PET-OMat-S (machine-learned potential) predicts that CdHg₅S₂Te₄ (P3m1) (remark: without LO-TO splitting) has a highest-frequency Γ mode without LO–TO splitting of 244 cm⁻¹.